Task: estimate the MACE-MPA-0+D3(BJ) (machine-learned potential) result for cubic Rb₂LiSb [#216].
Answer: volume 31.6 Å³/atom

Task: estimate the r2SCAN+rVV10 result for cubic ZnTe (110)/cubic NaBr (100).
Answer: work of separation 0.218 J/m², shortest distance across 2.78 Å and interface dipole 0.753 eV

Task: estimate the r2SCAN meta-GGA result for tetragonal CrMn₅Fe₂ [#139].
Answer: bulk modulus 108 GPa

Q: What does r2SCAN+rVV10 give for monoclinic La₆AuAs₅ [#12]?
A: The band centre from the Fermi level (filled shells, As 4s) is -10.20 eV, the electrons per atom (filled shells, As 4p) is 3.8 and the band centre from the Fermi level (filled shells, As 4p) is -2.22 eV.

Q: What does r2SCAN meta-GGA give for a small electron polaron in orthorhombic ZnAlON [#26] (remark: no self-trapped carrier was found)?
A: The trapping energy is 0.00 eV.

Task: estimate the r2SCAN+rVV10 with HSE06 band edges result for a hydrogen interstitial in hexagonal ZnTe [#186] (growth conditions most conducive to defect formation).
Answer: formation energy with Fermi level in mid gap 2.09 eV

Q: What does r2SCAN+rVV10 give for SnSe3 [P1]?
A: The density is 5.29 g/cm³, the energy above competing phases is 19 meV/atom and the cohesive energy is 3.21 eV/atom.

Q: What does r2SCAN with HSE06 band edges give for an indium self-interstitial in monoclinic InNbO₄ [#13] (remark: further charges may be stable)?
A: The zero phonon line (hole capture at charge +1) is 3.79 eV, the relaxation energy (hole capture at charge +1) is 1.20 eV, the mean phonon energy (hole capture at charge +1) is 47 meV, the emission peak if radiative (hole capture at charge +1) is 2.59 eV and the emission width at 300 K (hole capture at charge +1) is 0.66 eV.

Task: estimate the r2SCAN meta-GGA result for tetragonal AgGaGeS₄ [#82].
Answer: lattice thermal conductivity in its best direction at 300 K by the Boltzmann equation in r2SCAN 2.78 W/(m K)

Task: estimate the PBEsol+DMFT at 600 K with a fixed double counting result for trigonal FeTi₃S₆ [#163].
Answer: magnetic ions' share of the states at the poorer edge of the gap by DMFT, taken as 0 if there is no gap or a wide band sets it 0.00 % and mean lasting moment of the Fe atoms by DMFT 3.03 μB

Q: What does r2SCAN+rVV10 give for monoclinic Rb₂Ac₂HfS₆ [#12]?
A: The electron mass (along b) is 0.52 m_e, the electron mass (at 5° from [101]) is 0.73 m_e and the electron mass (along [10−1]) is 2.0 m_e.

Task: estimate the r2SCAN meta-GGA result for orthorhombic Ti₅TaCo₆ [#71].
Answer: nearest neighbours (Ti–Co) 2.58 Å and nearest neighbours (Ta–Co) 2.61 Å